Computed values

Compound; Symmetry; Method; Result
Ba2GaAl4Ge3; P-4m2; r²SCAN; "Ba 5d PDOS at EF (states/eV/Ba atom) 0.32; Ga 4s PDOS at EF (states/eV/Ga atom) 0.076; Ga 4p PDOS at EF (states/eV/Ga atom) 0.28; Al 3p PDOS at EF (states/eV/Al atom) 0.24; Ge 4s PDOS at EF (states/eV/Ge atom) 0.061; Ge 4p PDOS at EF (states/eV/Ge atom) 0.15"
Ca6Mg2P; Fm-3m; r²SCAN; "real part ε1 of the complex permittivity for 633 nm light -4.9; ε″(633 nm) 5.4"